DFT-r2SCAN run on iron aluminum silicide (FeAlSi) in I4mm finished: unit cell volume = 72.48 Å³, number of atoms in the cell = 6
PBEsol+D3 run on wurtzite GaP finished: unit cell volume = 81.26 Å³, number of formula units Z = 2
DFT-PBEsol run on lithium indium sulfide (LiInS2) in P3m1 finished: unit cell volume = 80.62 Å³, number of formula units Z = 1, volume per atom = 20.16 Å³
PBE+U run on rubidium sodium chromium fluoride (Rb2NaCr3F12) in R-3m finished: unit cell volume (hexagonal axes, 54 atoms) = 888.8 Å³
PET-OMat-S (machine-learned potential) run on Ru2GeSi in P21/m finished: unit cell volume = 114.6 Å³, number of atoms in the cell = 8
DFT-r2SCAN run on Ti3B2S2 in P-6m2 finished: unit cell volume = 83.65 Å³, number of atoms in the cell = 7
DFT-PBEsol run on W2AlN in P63/mmc finished: unit cell volume = 101.1 Å³, number of atoms in the cell = 8
DFT-r2SCAN run on lanthanum ruthenium zinc carbide (La2Ru2Zn2C) in C2/m finished: unit cell volume = 268.9 Å³, number of formula units Z = 2, volume per atom = 19.21 Å³
DFT-r2SCAN run on tungsten selenide (WSe3) in P6/mmm finished: unit cell volume = 386.0 Å³, number of formula units Z = 3
DFT-r2SCAN run on yttrium molybdenum germanide (Y2Mo3Ge4) in Pnma finished: unit cell volume = 637.9 Å³, number of atoms in the cell = 36, volume per atom = 17.72 Å³
DFT-PBEsol run on Pb2SSe in R-3m finished: unit cell volume (hexagonal axes, 12 atoms) = 330.5 Å³, volume per atom = 27.54 Å³
r²SCAN+rVV10 run on C in R-3m finished: unit cell volume (hexagonal axes, 12 atoms) = 106.8 Å³
BEEF-vdW run on Pd5Ni intermetallic in P4/mmm finished: unit cell volume (Z = 1) = 90.38 Å³
DFT-PBEsol run on GeTi3O8 in P2/m finished: unit cell volume (12 atoms) = 122.1 Å³
GFN1-xTB (tight binding) run on tin silicide (SnSi7) in P-43m finished: unit cell volume = 183.7 Å³, number of formula units Z = 1
DFT-PBEsol run on HfSiO4 in I41/amd finished: unit cell volume = 256.6 Å³, number of formula units Z = 4
PET-OMAD-S (machine-learned potential) run on AlBP2 in P-4m2 finished: unit cell volume = 62.70 Å³, number of formula units Z = 1
DFT-HSE06 run on Cu2PdCl4 in Cmce finished: unit cell volume = 570.4 Å³, number of atoms in the cell = 28
DFT-PBEsol run on zinc-blende BeO finished: unit cell volume = 55.02 Å³, number of atoms in the cell = 8
DFT-r2SCAN run on lanthanum sulfide (La2S3) in R-3c finished: unit cell volume (hexagonal axes, Z = 6) = 891.5 Å³
vdW-DF-cx run on Pt4O4Se3S in P3m1 finished: unit cell volume = 176.3 Å³, number of atoms in the cell = 12
r²SCAN+rVV10 run on rubidium cerium zinc telluride (RbCeZnTe3) in Cmcm finished: unit cell volume (Z = 4) = 856.3 Å³
r²SCAN+D3(BJ) run on C12H8Br2CuN4 in P-1 finished: unit cell volume (27 atoms) = 317.0 Å³
HISS+SOC run on Au6In intermetallic in P4/mmm finished: unit cell volume (Z = 1) = 133.8 Å³